Computed values

According to r2SCAN, BaMgIn2Ge in Imm2 has an electric field gradient Vzz at Ba of 4.88 ×10²¹ V/m², an EFG asymmetry parameter η at the Ba site of 0.43, a magnitude of the Ba quadrupole coupling constant of 27.8 MHz, a highest Ba NQR frequency of 14.3 MHz, an electric field gradient Vzz at Mg of -0.83 ×10²¹ V/m² and an EFG asymmetry parameter η at the Mg site of 0.18. At the r2SCAN+U level, LaMo(PO4)2 in #164 shows an electric field gradient Vzz at La of -20.1 ×10²¹ V/m², an EFG asymmetry parameter η at the La site of 0.00, a magnitude of the La quadrupole coupling constant of 100 MHz, a highest La NQR frequency of 21.5 MHz, an electric field gradient Vzz at Mo of -4.02 ×10²¹ V/m² and an EFG asymmetry parameter η at the Mo site of 0.02. At the r2SCAN+U level, Ba2YMoO6 in I4/mmm shows an electric field gradient Vzz at Ba of -3.64 ×10²¹ V/m², an EFG asymmetry parameter η at the Ba site of 0.01, a magnitude of the Ba quadrupole coupling constant of 20.8 MHz, a highest Ba NQR frequency of 10.4 MHz, an electric field gradient Vzz at Y of 2.99 ×10²¹ V/m² and an EFG asymmetry parameter η at the Y site of 0.04. According to r2SCAN+rVV10, Li2HgSnSe4 (lithium mercury tin selenide) in #121 has an electric field gradient Vzz at Se of 29.0 ×10²¹ V/m² and an EFG asymmetry parameter η at the Se site of 1. At the r2SCAN level, intermetallic HfAg2Zn3 in #191 shows an electric field gradient Vzz at Zn of 2.36 ×10²¹ V/m², an EFG asymmetry parameter η at the Zn site of 0.70, a magnitude of the Zn quadrupole coupling constant of 6.97 MHz and a highest Zn NQR frequency of 1.94 MHz. At the r2SCAN+rVV10 level, Rb3La2NpSe6 (rubidium lanthanum neptunium selenide) in #12 shows an electric field gradient Vzz at La of 4.65 ×10²¹ V/m², an EFG asymmetry parameter η at the La site of 0.01, a magnitude of the La quadrupole coupling constant of 23.2 MHz and a highest La NQR frequency of 4.96 MHz. At the r2SCAN level, HgZrF5 (mercury zirconium fluoride) in #14 shows an electric field gradient Vzz at Zr of -5.80 ×10²¹ V/m², an EFG asymmetry parameter η at the Zr site of 0.55, a magnitude of the Zr quadrupole coupling constant of 24.7 MHz and a highest Zr NQR frequency of 7.04 MHz. According to r2SCAN, CsRb3Mg2Sn2 in Pm has an electric field gradient Vzz at Cs of -4.76 ×10²¹ V/m², an EFG asymmetry parameter η at the Cs site of 0.13, a magnitude of the Cs quadrupole coupling constant of 0.395 MHz, a highest Cs NQR frequency of 0.084 MHz, an electric field gradient Vzz at Mg of -4.04 ×10²¹ V/m² and an EFG asymmetry parameter η at the Mg site of 0.11.